Computed values

formula, symmetry, method, result
BaNi5Ge3, "Cmcm, #63", r2SCAN meta-GGA, 4p orbital population per Ge atom (occupied states) 3.3; Ge 4p-band center vs. E_F (occupied states) -3.54 eV
NiPt5Zn6, "P2/m, #10", r2SCAN meta-GGA, 3d orbital population per Ni atom (occupied states) 9.1; Ni 3d-band center vs. E_F (occupied states) -1.39 eV; 5d orbital population per Pt atom (occupied states) 9.3; Pt 5d-band center vs. E_F (occupied states) -3.46 eV; 3d orbital population per Zn atom (occupied states) 10; Zn 3d-band center vs. E_F (occupied states) -7.42 eV
NdCrB4, "Pbam, #55", r2SCAN meta-GGA, 5d orbital population per Nd atom (occupied states) 2.1; Nd 5d-band center vs. E_F (occupied states) -3.73 eV; 3d orbital population per Cr atom (occupied states) 4.9; Cr 3d-band center vs. E_F (occupied states) -2.48 eV; 2p orbital population per B atom (occupied states) 2.4; B 2p-band center vs. E_F (occupied states) -3.99 eV
MgMnInS4, "Imma, #74", r2SCAN meta-GGA, 3d orbital population per Mn atom (occupied states) 5.2; Mn 3d-band center vs. E_F (occupied states) -3.53 eV; 5s orbital population per In atom (occupied states) 0.9; In 5s-band center vs. E_F (occupied states) -6.99 eV; 5p orbital population per In atom (occupied states) 1.6; 3p orbital population per S atom (occupied states) 4.9
Ni3Pd2Se8, C2/m, r2SCAN meta-GGA, 3d orbital population per Ni atom (occupied states) 8.6; Ni 3d-band center vs. E_F (occupied states) -2.59 eV; 4d orbital population per Pd atom (occupied states) 9.0; Pd 4d-band center vs. E_F (occupied states) -3.23 eV; 4p orbital population per Se atom (occupied states) 4.3; Se 4p-band center vs. E_F (occupied states) -3.82 eV
CsCeSiSe4, "P2_12_12_1, #19", r2SCAN+rVV10, 4p orbital population per Se atom (occupied states) 4.6; occupied Se 4p band center relative to the valence band maximum -2.79 eV
SmCu4Ag, "F-43m, #216", r2SCAN meta-GGA, 5d orbital population per Sm atom (occupied states) 2.7; Sm 5d-band center vs. E_F (occupied states) -2.64 eV; 3d orbital population per Cu atom (occupied states) 9.7; Cu 3d-band center vs. E_F (occupied states) -3.04 eV; 4d orbital population per Ag atom (occupied states) 9.8; Ag 4d-band center vs. E_F (occupied states) -5.04 eV
SrPbZn2F8, "I-4, #82", r2SCAN meta-GGA, 2p orbital population per F atom (occupied states) 5.7; occupied F 2p band center relative to the valence band maximum -2.69 eV
LaScZnAl, "F-43m, #216", r2SCAN meta-GGA, 5d orbital population per La atom (occupied states) 2.9; La 5d-band center vs. E_F (occupied states) -1.97 eV; 4f orbital population per La atom (occupied states) 0.2; La 4f-band center vs. E_F (occupied states) -0.90 eV; 3d orbital population per Sc atom (occupied states) 1.7; Sc 3d-band center vs. E_F (occupied states) -1.29 eV
Fe6Ge2B, P-62m, r2SCAN meta-GGA, 2p orbital population per B atom (occupied states) 2.8; B 2p-band center vs. E_F (occupied states) -4.69 eV
Ca2Cu3ZnAs4, "P-4m2, #115", r2SCAN meta-GGA, 3d orbital population per Cu atom (occupied states) 9.7; Cu 3d-band center vs. E_F (occupied states) -3.48 eV; 3d orbital population per Zn atom (occupied states) 10; Zn 3d-band center vs. E_F (occupied states) -8.17 eV; 4s orbital population per As atom (occupied states) 1.8; As 4s-band center vs. E_F (occupied states) -11.56 eV
CeBrCl2, "P2_1/m, #11", r2SCAN+U, 5d orbital population per Ce atom (occupied states) 1.5; 4f orbital population per Ce atom (occupied states) 1.2; occupied Ce 4f band center relative to the valence band maximum -0.18 eV; 4p orbital population per Br atom (occupied states) 5.3; occupied Br 4p band center relative to the valence band maximum -2.06 eV; 3p orbital population per Cl atom (occupied states) 5.4
Cu6InO8, Fm-3m, r2SCAN meta-GGA, 3d orbital population per Cu atom (occupied states) 9.2; Cu 3d-band center vs. E_F (occupied states) -3.04 eV; 5s orbital population per In atom (occupied states) 0.6; In 5s-band center vs. E_F (occupied states) -5.61 eV; 5p orbital population per In atom (occupied states) 0.7; In 5p-band center vs. E_F (occupied states) -4.51 eV
ErNi2B2C, "I4/mmm, #139", r2SCAN meta-GGA, 5d orbital population per Er atom (occupied states) 2.0; Er 5d-band center vs. E_F (occupied states) -4.23 eV; 3d orbital population per Ni atom (occupied states) 8.7; Ni 3d-band center vs. E_F (occupied states) -2.66 eV; 2p orbital population per B atom (occupied states) 2.6; B 2p-band center vs. E_F (occupied states) -5.01 eV
Ca8As3PI4, "R-3m, #166", r2SCAN+rVV10, 4s orbital population per As atom (occupied states) 1.8; occupied As 4s band center relative to the valence band maximum -8.99 eV; 4p orbital population per As atom (occupied states) 5.0; occupied As 4p band center relative to the valence band maximum -0.79 eV; 3p orbital population per P atom (occupied states) 5.0; occupied P 3p band center relative to the valence band maximum -0.91 eV
CaLa2PdIn3Ge2, Amm2, r2SCAN meta-GGA, 4p orbital population per Ge atom (occupied states) 3.0; Ge 4p-band center vs. E_F (occupied states) -2.38 eV
BaPd3Bi, Imma, r2SCAN+rVV10, 5p orbital population per Ba atom (occupied states) 6.0; Ba 5p-band center vs. E_F (occupied states) -13.68 eV; 4d orbital population per Pd atom (occupied states) 9.5; Pd 4d-band center vs. E_F (occupied states) -2.71 eV; 6s orbital population per Bi atom (occupied states) 1.7; Bi 6s-band center vs. E_F (occupied states) -11.62 eV
Ir2CuSn, Fm-3m, r2SCAN meta-GGA, 5d orbital population per Ir atom (occupied states) 8.3; Ir 5d-band center vs. E_F (occupied states) -2.85 eV; 3d orbital population per Cu atom (occupied states) 9.7; Cu 3d-band center vs. E_F (occupied states) -2.46 eV; 5s orbital population per Sn atom (occupied states) 1.3; Sn 5s-band center vs. E_F (occupied states) -9.09 eV
BaTi2(P2O7)2, "C2/c, #15", r2SCAN+U, 2p orbital population per O atom (occupied states) 4.9; occupied O 2p band center relative to the valence band maximum -5.22 eV
Pt2NiAl, "Fm-3m, #225", r2SCAN meta-GGA, 5d orbital population per Pt atom (occupied states) 9.1; 3d orbital population per Ni atom (occupied states) 8.9; Ni 3d-band center vs. E_F (occupied states) -1.47 eV; 3p orbital population per Al atom (occupied states) 2.3; Al 3p-band center vs. E_F (occupied states) -4.89 eV
SnN2F2, "Cm, #8", r2SCAN+rVV10, 2p orbital population per F atom (occupied states) 5.6; occupied F 2p band center relative to the valence band maximum -3.70 eV
ZrRh2, P63/mmc, r2SCAN meta-GGA, 4d orbital population per Zr atom (occupied states) 2.8; Zr 4d-band center vs. E_F (occupied states) -3.05 eV; 4d orbital population per Rh atom (occupied states) 8.3; Rh 4d-band center vs. E_F (occupied states) -2.70 eV
Mn2AsP, Pmmn, r2SCAN meta-GGA, 3d orbital population per Mn atom (occupied states) 5.6; Mn 3d-band center vs. E_F (occupied states) -3.33 eV; 4s orbital population per As atom (occupied states) 1.8; As 4s-band center vs. E_F (occupied states) -11.42 eV; 4p orbital population per As atom (occupied states) 3.8; As 4p-band center vs. E_F (occupied states) -3.67 eV
C3H8NO5P, "P2_1/c, #14", r2SCAN+rVV10, 2p orbital population per O atom (occupied states) 4.9; occupied O 2p band center relative to the valence band maximum -2.58 eV; 2p orbital population per N atom (occupied states) 3.7; occupied N 2p band center relative to the valence band maximum -6.53 eV
La3RhIn5, "P-62m, #189", r2SCAN meta-GGA, 5s orbital population per In atom (occupied states) 1.1; In 5s-band center vs. E_F (occupied states) -5.66 eV; 5p orbital population per In atom (occupied states) 2.1; In 5p-band center vs. E_F (occupied states) -2.17 eV
Tl2Fe(CO3)2, "C2/m, #12", r2SCAN+U+rVV10, 2p orbital population per C atom (occupied states) 1.4; occupied C 2p band center relative to the valence band maximum -7.69 eV; 2p orbital population per O atom (occupied states) 4.8; occupied O 2p band center relative to the valence band maximum -4.77 eV
C16H26Cl4N2O8Pt, "P-1, #2", r2SCAN+rVV10, 2p orbital population per C atom (occupied states) 2.6; occupied C 2p band center relative to the valence band maximum -5.96 eV; 2p orbital population per O atom (occupied states) 4.5; occupied O 2p band center relative to the valence band maximum -4.53 eV; 3p orbital population per Cl atom (occupied states) 5.5; occupied Cl 3p band center relative to the valence band maximum -2.52 eV
Zr4InSnN2, P-6m2, r2SCAN meta-GGA, 4d orbital population per Zr atom (occupied states) 2.8; Zr 4d-band center vs. E_F (occupied states) -2.90 eV; 5s orbital population per In atom (occupied states) 1.1; In 5s-band center vs. E_F (occupied states) -5.69 eV; 5p orbital population per In atom (occupied states) 2.2; In 5p-band center vs. E_F (occupied states) -2.74 eV
La3TlC, "Pm-3m, #221", r2SCAN meta-GGA, 5d orbital population per La atom (occupied states) 1.9; 4f orbital population per La atom (occupied states) 0.2; La 4f-band center vs. E_F (occupied states) -1.14 eV; 6s orbital population per Tl atom (occupied states) 1.4; Tl 6s-band center vs. E_F (occupied states) -6.05 eV; 6p orbital population per Tl atom (occupied states) 2.4
Ba4AgBi3O12, "Im-3m, #229", r2SCAN meta-GGA, 4d orbital population per Ag atom (occupied states) 9.5; Ag 4d-band center vs. E_F (occupied states) -2.76 eV; 5p orbital population per Ba atom (occupied states) 5.9; Ba 5p-band center vs. E_F (occupied states) -11.70 eV; 6s orbital population per Bi atom (occupied states) 1.0; Bi 6s-band center vs. E_F (occupied states) -9.13 eV
Zr3V3C, "Fd-3m, #227", r2SCAN meta-GGA, 4d orbital population per Zr atom (occupied states) 3.0; Zr 4d-band center vs. E_F (occupied states) -1.68 eV; 3d orbital population per V atom (occupied states) 3.9; V 3d-band center vs. E_F (occupied states) -1.28 eV; 2p orbital population per C atom (occupied states) 3.3; C 2p-band center vs. E_F (occupied states) -2.81 eV
YZn2Al, "Cmcm, #63", r2SCAN meta-GGA, 4d orbital population per Y atom (occupied states) 2.4; Y 4d-band center vs. E_F (occupied states) -1.90 eV; 3d orbital population per Zn atom (occupied states) 9.9; Zn 3d-band center vs. E_F (occupied states) -7.51 eV; 3p orbital population per Al atom (occupied states) 3.1; Al 3p-band center vs. E_F (occupied states) -2.71 eV